DFT results

r2SCAN+rVV10 predicts that Cl9 K2 Nb3 [C2/m] has an enthalpy of formation of -1.8 eV atom⁻¹.
r2SCAN meta-GGA gives Y5PtGa2 [I4/mcm] an atomic volume of 25 Å³/atom.
DFT (PBEsol) predicts that a (111)-oriented surface of Co4 Lu1 Zr1 [F-43m] (no spin) has an E_surf of 2.5 J/m².
r2SCAN+rVV10 gives C₉H₁₄Cl₃HgN [Ama2] a pressure derivative of the band gap of -108 meV/GPa, a calculated band gap volume deformation potential of 1.34 eV, a calculated slope of the minimum direct gap vs. ln(V/V_0) of 1.26 eV and a modulus of hydrostatic compression of 12.3 GPa.